Simulation summary

## HgPbSe2 (P-4m2, tetragonal)
PET-OMAD-S (machine-learned potential) results
unit cell volume: 134.0 Å³
number of atoms in the cell: 4